## Pd2Fe7 (space group P-31m)
HSEsol results
mean density of states in a window of roughly ±0.2 eV centred on E_F: 0.317 states/eV per atom
electron spin polarization in an energy window around E_F: -30.27 %
highest spin magnetic moment among all atomic sites: 3.246 μ_B